DFT results

## LaMg6Sn6 (Immm)
r2SCAN meta-GGA results
C_abs/V of a small sphere in water (400–700 nm): 11 μm²/μm³
C_abs/V of a small sphere in water (700–1350 nm): 3.6 μm²/μm³

## P₂Se₂O₉ (No. 9)
r2SCAN meta-GGA results
remark: signs depend on the cell's orientation
piezoelectric constant d31: 2.7 pC/N
piezoelectric constant d32: -16.1 pC/N
piezoelectric constant d33: 11.5 pC/N
piezoelectric constant d35: -12.8 pC/N

## Li6Cu8ZnMo12O48 (P1)
r2SCAN meta-GGA results
remark: the magnetic order is undecided
maximum local magnetic moment: 0.68 Bohr magnetons
saturation magnetization: 0.00 T
E(lowest non-FM order) − E(FM): -11 meV per magnetic atom

## cesium hexafluorosilicate (Cs₂SiF₆) (No. 225), +1% biaxial strain in the (111) plane
DFT (PBEsol) results
computed electronic band gap: 7.14 eV

## I41md NbAs(001) on R-3m B(01-12)
r2SCAN+rVV10 results
d_min (film–substrate): 2.31 Å

## CsHgSb (No. 160)
r2SCAN meta-GGA results
volume: 43.0 Å3/atom

## ordered PtSe₀.₇₅S₁.₂₅ (No. 156)
rVV10 results
remark: without LO-TO splitting
highest-frequency Γ mode without LO–TO splitting: 311 cm⁻¹

## CrB-type HfAl
r2SCAN meta-GGA results
λep: 0.43
relative contribution of the three lowest phonon branches to λ: 58 %
superconducting Tc: 0.43 K
anisotropic Tc: 0.45 K
critical temperature Tc estimated with McMillan's equation: 0.49 K
Allen–Dynes Tc: 0.50 K

## MnGaTeO₆ (No. 15)
r2SCAN+U results
energy above the convex hull: 80 meV per atom
mass per unit volume: 6.02 g cm⁻³
spin-orbit-corrected formation energy per atom: -1.631 eV atom⁻¹

## Mg2Mn12P7 (P-6)
r2SCAN meta-GGA results
N(EF): 0.31 per eV per atom

## La2RhIrGe2 (Pmc21)
r2SCAN meta-GGA results
spectral reflectance R(λ) at 450 nm: 47 %
spectral reflectance R(λ) at 550 nm: 46 %
spectral reflectance R(λ) at 633 nm: 45 %
spectral reflectance R(λ) at 650 nm: 46 %

## Ge₅C₃ (No. 160)
DFT (PBEsol) results
remark: without LO-TO splitting
highest-frequency Γ mode without LO–TO splitting: 1007 cm⁻¹

## TlHoS2 (R-3m)
r2SCAN and r2SCAN+rVV10 results
highest LO frequency of the IR-active modes: 293 cm⁻¹

## Mo3AlB8 (P6/mmm), (10-11) surface
r2SCAN meta-GGA results
vacuum work function: 4.62 eV

## Hf₅FeSn₃ (No. 193)
r2SCAN meta-GGA results
computed fundamental gap including spin–orbit effects: 0.00 eV

## Ni2Pd3Au (Cmmm)
PBEsol+DMFT results
maximum dynamically screened moment of a d shell in the paramagnetic state: 0.704 Bohr magnetons
largest unscreened (instantaneous) d-shell local moment: 1.051 Bohr magnetons

## Al4NSb3 (I-42m), +4.5% uniaxial strain along [110]
HSE03+SOC results
volume: 23.2 Å3/atom

## Gd₇YO₁₂ (No. 24), at 600 K
r2SCAN meta-GGA results
median mean free path of heat carriers: 68 nm
median speed of heat-carrying phonons: 2.7 km/s
thermal-conductivity-weighted median phonon lifetime: 21 ps

## K₃CdNp₂O₉ (No. 156)
r2SCAN+U results
heat of formation: -2.41 eV atom⁻¹

## indium selenide chloride (InSeCl) (No. 59), on the lattice of ScSeCl
DFT-LDA results
computed smallest valence-to-conduction band gap at the same k-point: 0.443 eV

## MgCrN₂ (No. 194)
r2SCAN meta-GGA results
energy above the convex hull: 54 meV per atom
E_coh per atom: 4.51 eV atom⁻¹
mass per unit volume: 5.00 g cm⁻³

## Hf3Zr3In2 (Pmmm)
r2SCAN meta-GGA results
elastic modulus c44: 80.9 GPa
elastic modulus c55: 85.4 GPa
elastic modulus c66: 75.4 GPa

## Cmcm TaB(010) on Fm-3m Cu(110), fit 4
r2SCAN+rVV10 results
work of separation per unit area: 4.38 J m-2
d_min (film–substrate): 2.10 Å
Φ(TaB) − Φ(Cu): -0.487 eV

## Ba₃BiO₃Cl₃ (No. 62)
r2SCAN+rVV10 results
CBM effective mass: 6.50 m_e